{"formula": "film of rhombohedral SnSb2Te4 (0001) on hexagonal MoSe2 (0001)", "xc": "r2SCAN+rVV10 with HSE06 band edges", "valence offset (film less substrate) [eV]": 0.497, "conduction offset (film less substrate) [eV]": -0.686}